Calculated properties

At the HSE06 level, the (11-20) face of Ca2NH (P-3m1) (film thickness 7.0 Å) shows a computed minimum direct band gap of 1.513 eV.

According to GW (G0W0@PBE), cubic perovskite CsCaF3 has a computed minimum direct band gap of 10.55 eV.